DFT results

RuAgKF6 (P312, no. 149), neutral interstitial H, supercell size: 27 atoms
functional: LC-ωPBE
calculated gap between filled and empty levels: 5.732 eV
net spin moment of the cell: 5 μB
largest spin moment on one atom: 1.423 μB

Hf2ZrNi4Bi4 (I-42m), holes
functional: r²SCAN + SOC
remark: The undoped crystal's own electrons and holes change the coefficient by 10 μV/K or more up to 10¹⁸ per cm³ at 600 K and up to 10²⁰ at 900 K, and the second set's often at heavier doping and lower temperature too. Those values, of which some even have their sign reversed, hang on the gap, and on giving electrons and holes the same relaxation time. HSE06 gives these bands a gap of 0.63 eV
highest power factor over relaxation time (300 K): 14 ×10¹⁰ W/(m K² s)
highest power factor over relaxation time (600 K): 31 ×10¹⁰ W/(m K² s)
highest power factor over relaxation time (900 K): 40 ×10¹⁰ W/(m K² s)

Al3BaSi (I4mm, no. 107)
functional: DFT-r2SCAN
states at the Fermi level per eV per atom of its element (Ba 5d): 0.41
states at the Fermi level per eV per atom of its element (Al 3p): 0.19
states at the Fermi level per eV per atom of its element (Si 3p): 0.20

Ga2Y2ScN5 (R3m, no. 160)
functional: DFT-PBEsol
shear modulus (Hill average): 23.21 GPa
Young's modulus (Hill average): 65.88 GPa
elastic constant C11: 206.1 GPa
elastic constant C12: 96.08 GPa
elastic constant C13: 87.86 GPa

ordered NiGe0.25Si0.75 (Pm, no. 6)
functional: DFT-r2SCAN
interband ε2 (0.5 eV): 18
interband ε2 (0.75 eV): 17
interband ε2 (1 eV): 13
interband ε2 (1.25 eV): 14
interband ε2 (1.5 eV): 17
interband ε2 (2 eV): 22

SrGeBr4 (C2, no. 5)
functional: r²SCAN+rVV10
nearest neighbours (Ge–Br): 2.55 Å
nearest neighbours (Sr–Br): 3.03 Å

Na3SbO4 (sodium orthoantimonate) (P2/c, no. 13), calculated at 600 K
functional: DFT-r2SCAN
cubic forces at classical thermal displacements percent of harmonic: 24
four phonon percent of heat carrying phonons scattering: 25
tunnelling percent of conductivity: 30

SnF2 (C2/m)
functional: DFT-r2SCAN
calculated band gap: 2.4 eV

In2Bi2Se5 (P-3m1, no. 164), electron carriers
functional: HSE06 + SOC
highest power factor over relaxation time (600 K): 6.4 ×10¹⁰ W/(m K² s)
highest power factor over relaxation time (900 K): 6.0 ×10¹⁰ W/(m K² s)

rock-salt aluminum nitride, +1.5% strain along the [001] axis, no transverse cell relaxation
functional: HSE06+BSE
refractive index at 589 nm with excitons: 2.379
experimental value: unstrained AlN (P63mc): refractive index = 2.1

Nb6C2N (P-3m1, no. 164)
functional: DFT-r2SCAN
nearest neighbours (Nb–C): 2.17 Å
nearest neighbours (Nb–N): 2.17 Å

Ti2PdZn3 (Fmmm)
functional: DFT-r2SCAN
bulk modulus: 122 GPa